{"formula": "Ba3Pd3Zn2", "sg": "Cmcm, No. 63", "xc": "r²SCAN", "energy above hull (E_hull) [meV per atom]": 34, "cohesive energy of the solid [eV per atom]": 3.19, "density of states at the Fermi energy [per eV per atom]": 0.42, "unenhanced Sommerfeld coefficient γ [mJ/(mol K²)]": 7.84, "density ρ [g cm⁻³]": 6.76}